First-principles data

According to DFT (r2SCAN), AuAg3Ca4 (#25) has an energy above the convex hull of 1 meV/atom, a cohesive energy per atom of 2.99 eV atom⁻¹, a DOS at EF of 0.62 per eV per atom, a band-structure Sommerfeld coefficient γ_band of 11.68 mJ/(mol K²), a calculated density of 5.37 g/cm^3 and a formation energy with SOC of -0.447 eV atom⁻¹. According to DFT (r2SCAN), ordered CaMg0.5Zn1.5In2 (#115) has an energy above the convex hull of 88 meV/atom, a cohesive energy per atom of 2.31 eV atom⁻¹, a DOS at EF of 0.38 per eV per atom, a band-structure Sommerfeld coefficient γ_band of 4.50 mJ/(mol K²) and a calculated density of 5.42 g/cm^3. According to DFT (r2SCAN), La6SnGe (P4/mmm) has an energy above the convex hull of 82 meV/atom, a cohesive energy per atom of 4.34 eV atom⁻¹, a DOS at EF of 1.34 per eV per atom, a band-structure Sommerfeld coefficient γ_band of 25.20 mJ/(mol K²), a calculated density of 6.94 g/cm^3 and a formation energy with SOC of -0.496 eV atom⁻¹. According to DFT (r2SCAN), AlRu5Sc2Si2 (#127) has an energy above the convex hull of 0.0 meV/atom, a cohesive energy per atom of 6.00 eV atom⁻¹, a DOS at EF of 0.60 per eV per atom, a band-structure Sommerfeld coefficient γ_band of 14.2 mJ/(mol K²) and a calculated density of 7.63 g/cm^3. At the DFT (r2SCAN) level, AgRh5Ca2Si2 (#127) shows an energy above the convex hull of 68 meV/atom, a cohesive energy per atom of 5.02 eV atom⁻¹, a DOS at EF of 0.47 per eV per atom, a band-structure Sommerfeld coefficient γ_band of 11.1 mJ/(mol K²) and a calculated density of 7.70 g/cm^3. According to DFT (r2SCAN), Nb8KO14 (#55) has an energy above the convex hull of 0.0 meV/atom, a cohesive energy per atom of 6.67 eV atom⁻¹, a DOS at EF of 0.14 per eV per atom, a band-structure Sommerfeld coefficient γ_band of 7.6 mJ/(mol K²) and a calculated density of 5.88 g/cm^3. According to DFT (r2SCAN), CuRu2O6 (P321) has an energy above the convex hull of 23 meV/atom, a cohesive energy per atom of 4.70 eV atom⁻¹, a DOS at EF of 0.22 per eV per atom, a band-structure Sommerfeld coefficient γ_band of 4.77 mJ/(mol K²) and a calculated density of 6.68 g/cm^3. According to DFT (r2SCAN), Y3Rh2Cu (P4/mmm) has an energy above the convex hull of 24 meV/atom, a cohesive energy per atom of 5.18 eV atom⁻¹, a DOS at EF of 0.62 per eV per atom, a band-structure Sommerfeld coefficient γ_band of 8.70 mJ/(mol K²) and a calculated density of 7.32 g/cm^3. At the DFT (r2SCAN) level, TaNb4In (C2/m) shows an energy above the convex hull of 73 meV/atom, a cohesive energy per atom of 6.01 eV atom⁻¹, a DOS at EF of 0.93 per eV per atom, a band-structure Sommerfeld coefficient γ_band of 13.20 mJ/(mol K²), a calculated density of 9.90 g/cm^3 and a formation energy with SOC of 0.003 eV atom⁻¹. At the DFT (r2SCAN) level, Nb2CrTe4 (#12) shows an energy above the convex hull of 15 meV/atom, a cohesive energy per atom of 4.14 eV atom⁻¹, a DOS at EF of 0.30 per eV per atom, a band-structure Sommerfeld coefficient γ_band of 4.97 mJ/(mol K²), a calculated density of 7.26 g/cm^3 and a formation energy with SOC of -0.504 eV atom⁻¹. According to DFT (r2SCAN), Ir2Y3Si2 (#63) has an energy above the convex hull of 0.0 meV/atom, a cohesive energy per atom of 6.21 eV atom⁻¹, a DOS at EF of 0.46 per eV per atom, a band-structure Sommerfeld coefficient γ_band of 7.56 mJ/(mol K²), a calculated density of 8.41 g/cm^3 and a formation energy with SOC of -1.071 eV atom⁻¹. According to DFT (r2SCAN), ordered Ba0.5Ca0.5AuGa (#164) has an energy above the convex hull of 42 meV/atom, a cohesive energy per atom of 3.49 eV atom⁻¹, a DOS at EF of 0.73 per eV per atom, a band-structure Sommerfeld coefficient γ_band of 5.13 mJ/(mol K²), a calculated density of 7.95 g/cm^3 and a formation energy with SOC of -0.731 eV atom⁻¹. At the DFT (r2SCAN) level, Pt2TiGa (I4/mmm) shows an energy above the convex hull of 37 meV/atom, a cohesive energy per atom of 5.58 eV atom⁻¹, a DOS at EF of 0.36 per eV per atom, a band-structure Sommerfeld coefficient γ_band of 3.40 mJ/(mol K²), a calculated density of 14.07 g/cm^3 and a formation energy with SOC of -0.839 eV atom⁻¹. At the DFT (r2SCAN) level, RuMn4Mo (#216) shows an energy above the convex hull of 235 meV/atom, a cohesive energy per atom of 4.01 eV atom⁻¹, a DOS at EF of 0.98 per eV per atom, a band-structure Sommerfeld coefficient γ_band of 13.92 mJ/(mol K²) and a calculated density of 8.71 g/cm^3. According to DFT (r2SCAN), Pd2ScGe (#63) has an energy above the convex hull of 28 meV/atom, a cohesive energy per atom of 4.88 eV atom⁻¹, a DOS at EF of 0.39 per eV per atom, a band-structure Sommerfeld coefficient γ_band of 3.68 mJ/(mol K²) and a calculated density of 8.28 g/cm^3. At the DFT (r2SCAN) level, Rh5V3 (#65) shows an energy above the convex hull of 22 meV/atom, a cohesive energy per atom of 5.56 eV atom⁻¹, a DOS at EF of 0.66 per eV per atom, a band-structure Sommerfeld coefficient γ_band of 12.48 mJ/(mol K²) and a calculated density of 10.25 g/cm^3. According to DFT (r2SCAN), SnGaNi6 (#123) has an energy above the convex hull of 9 meV/atom, a cohesive energy per atom of 4.45 eV atom⁻¹, a DOS at EF of 0.42 per eV per atom, a band-structure Sommerfeld coefficient γ_band of 7.92 mJ/(mol K²), a calculated density of 9.49 g/cm^3 and a formation energy with SOC of -0.197 eV atom⁻¹. According to DFT (r2SCAN), Ni9Nb2Mg (#123) has an energy above the convex hull of 15 meV/atom, a cohesive energy per atom of 4.92 eV atom⁻¹, a DOS at EF of 0.21 per eV per atom, a band-structure Sommerfeld coefficient γ_band of 6.0 mJ/(mol K²) and a calculated density of 8.57 g/cm^3. At the r2SCAN+rVV10 level, Sn2AgTe3 (#71) shows an energy above the convex hull of 14 meV/atom, a cohesive energy per atom of 3.16 eV atom⁻¹, a DOS at EF of 0.34 per eV per atom, a band-structure Sommerfeld coefficient γ_band of 4.80 mJ/(mol K²), a calculated density of 7.04 g/cm^3 and a formation energy with SOC of -0.210 eV atom⁻¹. According to DFT (r2SCAN), Ta3Nb3Rh2 (Pmm2) has an energy above the convex hull of 0.0 meV/atom, a cohesive energy per atom of 7.10 eV atom⁻¹, a DOS at EF of 0.46 per eV per atom, a band-structure Sommerfeld coefficient γ_band of 8.64 mJ/(mol K²), a calculated density of 12.54 g/cm^3 and a formation energy with SOC of -0.344 eV atom⁻¹. At the DFT (r2SCAN) level, AlZnFe2 (#123) shows an energy above the convex hull of 35 meV/atom, a cohesive energy per atom of 3.73 eV atom⁻¹, a DOS at EF of 0.47 per eV per atom, a band-structure Sommerfeld coefficient γ_band of 4.44 mJ/(mol K²) and a calculated density of 6.66 g/cm^3. According to DFT (r2SCAN), MoVP2 (#26) has an energy above the convex hull of 59 meV/atom, a cohesive energy per atom of 5.03 eV atom⁻¹, a DOS at EF of 0.46 per eV per atom, a band-structure Sommerfeld coefficient γ_band of 4.32 mJ/(mol K²) and a calculated density of 6.17 g/cm^3. At the DFT (r2SCAN) level, Rh10GeAs4 (#166) shows an energy above the convex hull of 6 meV/atom, a cohesive energy per atom of 5.16 eV atom⁻¹, a DOS at EF of 0.40 per eV per atom, a band-structure Sommerfeld coefficient γ_band of 14.2 mJ/(mol K²) and a calculated density of 10.09 g/cm^3. According to DFT (r2SCAN), NiBiTe (#198) has an energy above the convex hull of 18 meV/atom, a cohesive energy per atom of 3.21 eV atom⁻¹, a DOS at EF of 0.55 per eV per atom, a band-structure Sommerfeld coefficient γ_band of 3.87 mJ/(mol K²), a calculated density of 9.70 g/cm^3 and a formation energy with SOC of -0.105 eV atom⁻¹. At the DFT (r2SCAN) level, SnIr2La5 (#140) shows an energy above the convex hull of 6 meV/atom, a cohesive energy per atom of 5.43 eV atom⁻¹, a DOS at EF of 0.89 per eV per atom, a band-structure Sommerfeld coefficient γ_band of 16.72 mJ/(mol K²), a calculated density of 8.47 g/cm^3 and a formation energy with SOC of -0.776 eV atom⁻¹. According to DFT (r2SCAN), Sn5Au7 (#2) has an energy above the convex hull of 72 meV/atom, a cohesive energy per atom of 3.39 eV atom⁻¹, a DOS at EF of 0.36 per eV per atom, a band-structure Sommerfeld coefficient γ_band of 10.2 mJ/(mol K²), a calculated density of 12.31 g/cm^3 and a formation energy with SOC of -0.031 eV atom⁻¹. At the DFT (r2SCAN) level, Ga3Pt12Cr (#123) shows an energy above the convex hull of 19 meV/atom, a cohesive energy per atom of 5.44 eV atom⁻¹, a DOS at EF of 0.90 per eV per atom, a band-structure Sommerfeld coefficient γ_band of 34.1 mJ/(mol K²), a calculated density of 18.12 g/cm^3 and a formation energy with SOC of -0.399 eV atom⁻¹. At the DFT (r2SCAN) level, Ga2Ni9Nb (#123) shows an energy above the convex hull of 0.0 meV/atom, a cohesive energy per atom of 4.80 eV atom⁻¹, a DOS at EF of 0.49 per eV per atom, a band-structure Sommerfeld coefficient γ_band of 13.8 mJ/(mol K²) and a calculated density of 9.26 g/cm^3. According to DFT (r2SCAN), Au4Ag4Mn (#139) has an energy above the convex hull of 61 meV/atom, a cohesive energy per atom of 3.24 eV atom⁻¹, a DOS at EF of 0.30 per eV per atom, a band-structure Sommerfeld coefficient γ_band of 6.30 mJ/(mol K²), a calculated density of 13.64 g/cm^3 and a formation energy with SOC of -0.081 eV atom⁻¹. At the DFT (r2SCAN) level, CuRhNiNb (#119) shows an energy above the convex hull of 0.0 meV/atom, a cohesive energy per atom of 5.41 eV atom⁻¹, a DOS at EF of 0.47 per eV per atom, a band-structure Sommerfeld coefficient γ_band of 4.40 mJ/(mol K²) and a calculated density of 9.93 g/cm^3. According to DFT (r2SCAN), Au2VTi5 (#115) has an energy above the convex hull of 0.0 meV/atom, a cohesive energy per atom of 4.73 eV atom⁻¹, a DOS at EF of 0.65 per eV per atom, a band-structure Sommerfeld coefficient γ_band of 12.24 mJ/(mol K²), a calculated density of 8.78 g/cm^3 and a formation energy with SOC of -0.396 eV atom⁻¹. At the r2SCAN+rVV10 level, Ni2NbS3 (#11) shows an energy above the convex hull of 114 meV/atom, a cohesive energy per atom of 5.06 eV atom⁻¹, a DOS at EF of 0.52 per eV per atom, a band-structure Sommerfeld coefficient γ_band of 7.38 mJ/(mol K²) and a calculated density of 4.98 g/cm^3.